Formula, Space group, Method, Volume of the unit cell [Å³], Number of formula units Z, Volume per atom [Å³]
Hg2Ge2P3As, "C2, #5", r2SCAN, 369.3, 2, 23.08
CdZr2Au3, "P4/mmm, #123", r2SCAN-L, 118.6, 1, 19.77